Calculated properties

## NiPd3 (P4/mmm)
DFT (r2SCAN) results
elastic shear modulus: 69.8 GPa
E: 186 GPa
lateral contraction ratio ν: 0.33
density ρ: 11.2 g/cm³
bulk modulus (K): 187 GPa
Ranganathan–Ostoja-Starzewski anisotropy index: 0.88

## Ni3RhZn4 (Pmmm)
DFT (r2SCAN) results
number of 3d electrons per nickel atom in filled states: 9.1
EF-referenced center of mass of the occupied Ni 3d partial DOS: -1.68 eV
number of 4d electrons per rhodium atom in filled states: 8.8
EF-referenced center of mass of the occupied Rh 4d partial DOS: -2.47 eV
number of 3d electrons per zinc atom in filled states: 10
EF-referenced center of mass of the occupied Zn 3d partial DOS: -7.28 eV

## ZnAgScY (F-43m)
DFT (r2SCAN) results
number of 4d electrons per yttrium atom in filled states: 2.5
EF-referenced center of mass of the occupied Y 4d partial DOS: -1.91 eV
number of 3d electrons per scandium atom in filled states: 1.8
EF-referenced center of mass of the occupied Sc 3d partial DOS: -1.52 eV
number of 4d electrons per silver atom in filled states: 9.7
EF-referenced center of mass of the occupied Ag 4d partial DOS: -5.29 eV

## V2Te (I4/mmm)
PET-OMat-S (machine-learned potential) results
heat of formation: 0.10 eV/atom

## CaPdZnSn2 (I-4m2)
DFT (r2SCAN) results
average Ca Bader charge: 1.43 e
average Pd Bader charge: -0.76 e
average Zn Bader charge: 0.06 e
average Sn Bader charge: -0.36 e

## MgO(100) [Fm-3m] deposited on Mg3NF3(100) [Pm-3m]
r2SCAN+rVV10 results
work of separation (WoS): 2.10 J/m2
shortest interatomic distance across the interface: 2.11 Å
interface dipole Δ: -0.827 eV

## C16H18Cs2N4O12V2 (P-1)
r2SCAN+rVV10 results
number of 5p electrons per cesium atom in filled states: 6.0
Cs 5p-band center vs. VBM (occupied states): -6.72 eV
number of 3d electrons per vanadium atom in filled states: 3.0
V 3d-band center vs. VBM (occupied states): -3.52 eV
number of 2p electrons per carbon atom in filled states: 2.6
C 2p-band center vs. VBM (occupied states): -5.12 eV

## C9H21ClF3N3Si (R3c)
r2SCAN+rVV10 results
second-order elastic constant C11: 21.7 GPa
second-order elastic constant C12: 8.8 GPa
second-order elastic constant C13: 10.2 GPa
second-order elastic constant C33: 20.0 GPa
second-order elastic constant C44: 9.5 GPa
second-order elastic constant C14: -2.7 GPa